crystal, symmetry, case, functional, result
orthorhombic YNiGa intermetallic, Pnma, "(100)-oriented surface, terminated by half a layer of Y over Y and, on the other side, terminated by half a layer of Y over Ga", DFT (r2SCAN), mean surface energy 1.52 J/m²; mean tensile surface stress averaged over directions 1.2 N/m
orthorhombic HfFe6Ga6 intermetallic, Immm, "(101)-oriented surface, terminated by Ga over Ga and 4 Fe and, on the other side, terminated by HfFe2Ga2 over Ga", DFT (r2SCAN), mean surface energy 1.80 J/m²; mean tensile surface stress averaged over directions 1.0 N/m
tetragonal CrCoPt2 intermetallic, P4/mmm, "(001)-oriented surface, terminated by 2 Pt over CrCo and, on the other side, terminated by CrCo over 2 Pt", DFT (r2SCAN), mean surface energy 2.21 J/m²; mean tensile surface stress averaged over directions 1.1 N/m
ilmenite-type BiAgO3, -, "(10-11)-oriented surface, terminated by Ag over O and, on the other side, terminated by O over Bi", DFT (r2SCAN), mean surface energy 0.73 J/m²; mean tensile surface stress averaged over directions 0.4 N/m
trigonal ordered Mg0.8Cd0.2Te, P3m1, "(10-10)-oriented surface, terminated by Mg5Te5 over Mg3Cd2Te5 and, on the other side, terminated by Mg3Cd2Te5 over Mg5Te5", r²SCAN+rVV10, mean surface energy 0.41 J/m²; mean tensile surface stress averaged over directions 0.1 N/m
tetragonal BaPdGe3 (barium palladium germanide), I4mm, "(101)-oriented surface, terminated by Ge over Pd and, on the other side, terminated by Ba over Ge and Ge", DFT (r2SCAN), mean surface energy 0.91 J/m²; mean tensile surface stress averaged over directions 1.3 N/m
ZnInF3, Cmcm, "(021) surface, ending in F over InF and, on the other side, ending in F over Zn", r²SCAN+rVV10, mean surface energy 0.38 J/m²; mean tensile surface stress averaged over directions -0.1 N/m
monoclinic InCu2SeS2, Cc, "(110)-oriented surface, terminated by half a layer of S over Cu and S and, on the other side, terminated by half a layer of S over CuSe", DFT (r2SCAN), mean surface energy 0.55 J/m²; mean tensile surface stress averaged over directions -0.1 N/m
Zr4GeP, P4/mcc, "(001) surface, ending in 4 Zr over GeP and, on the other side, ending in GeP over 4 Zr", DFT (r2SCAN), mean surface energy 1.93 J/m²; mean tensile surface stress averaged over directions 0.9 N/m
orthorhombic BaZrO3 (barium zirconium oxide), Imma, "(010)-oriented surface, terminated by ZrO2 over BaO and, on the other side, terminated by BaO over ZrO2", DFT (r2SCAN), mean surface energy 1.17 J/m²; filled surface states above valence top 0.76 eV; mean tensile surface stress averaged over directions 1.6 N/m
hexagonal Zr5Sn3Si (zirconium tin silicide), P6_3/mcm, "(0001)-oriented surface, terminated by ZrSi (out of Zr2Si) over Zr3Sn3 and, on the other side, terminated by Zr (out of Zr2Si) over Zr3Sn3", DFT (r2SCAN), mean surface energy 1.73 J/m²; mean tensile surface stress averaged over directions 0.9 N/m
orthorhombic CaPdPt2O6 (calcium palladium platinum oxide), Cmmm, "(131)-oriented surface, terminated by O over CaPtO2 and, on the other side, terminated by O over PdPt", DFT (r2SCAN), mean surface energy 1.67 J/m²; mean tensile surface stress averaged over directions 0.4 N/m
tetragonal Y3ScAl4 intermetallic, P4/mmm, "(001)-oriented surface, terminated by Y over Al, Y, Al and Y and, on the other side, terminated by Al over Sc", DFT (r2SCAN), mean surface energy 1.42 J/m²; mean tensile surface stress averaged over directions 1.4 N/m
chalcopyrite In0.5Ga0.5P, -, "(001)-oriented surface, terminated by half a layer of InGa over 2 P", DFT (r2SCAN), mean surface energy 1.12 J/m²; empty surface states below conduction bottom 0.57 eV; mean tensile surface stress averaged over directions 0.3 N/m
Cu3Ga2(SeO3)6, P21/c, "(010) surface, ending in Cu (out of CuGa2) over 3 O (out of 4 O), SeO, Cu, SeO (out of Se2O), 2 O, half a plane of O and Se2O and, on the other side, ending in half a plane of O over Se (out of Se2O), O, O (out of 4 O), 2 Ga (out of CuGa2) and 4 O", DFT (r2SCAN), mean surface energy 0.58 J/m²; empty surface states below conduction bottom 0.22 eV; mean tensile surface stress averaged over directions 0.3 N/m
Cu2SiTe3, Cc, "(021) surface, ending in half a plane of Te over Cu, Te and Cu and, on the other side, ending in half a plane of Te over Cu, Te and Si", r²SCAN+rVV10, mean surface energy 0.58 J/m²; mean tensile surface stress averaged over directions 0.4 N/m
Sc2RhB6, Pbam, "(010) surface, ending in Sc over RhB and, on the other side, ending in Sc over B", DFT (r2SCAN), mean surface energy 3.13 J/m²; mean tensile surface stress averaged over directions 2.0 N/m
BaSi7N10, Pc, "(10-1) surface, ending in half a plane of Si over N", DFT (r2SCAN), mean surface energy 2.48 J/m²; mean tensile surface stress averaged over directions 0.1 N/m
rhombohedral SmAu3Al7 intermetallic, R-3c, "(01-12)-oriented surface, terminated by Au over Al and, on the other side, terminated by Al over Al and AuAl", DFT (r2SCAN), mean surface energy 1.37 J/m²; mean tensile surface stress averaged over directions 1.1 N/m
triclinic TiV7O12 (titanium vanadium oxide), P1, "(001)-oriented surface, terminated by 2 O over 2 V and, on the other side, terminated by 2 O over TiV", DFT (r2SCAN), mean surface energy 1.41 J/m²; mean tensile surface stress averaged over directions 0.7 N/m
Y6Co2Ga, Immm, "(101) surface, ending in Ga over YCo and, on the other side, ending in YCo over 2 Y", DFT (r2SCAN), mean surface energy 1.23 J/m²; mean tensile surface stress averaged over directions 0.8 N/m
hexagonal LaPt5 intermetallic, P6/mmm, "(10-11)-oriented surface, terminated by half a layer of Pt over Pt and Pt and, on the other side, terminated by half a layer of Pt over LaPt2", DFT (r2SCAN), mean surface energy 1.81 J/m²; mean tensile surface stress averaged over directions 1.9 N/m
monoclinic Sr2Ag2Sn intermetallic, C2/c, "(001)-oriented surface, terminated by half a layer of Sr over Sn and, on the other side, terminated by half a layer of Sr over 2 Ag", DFT (r2SCAN), mean surface energy 0.80 J/m²; mean tensile surface stress averaged over directions 0.5 N/m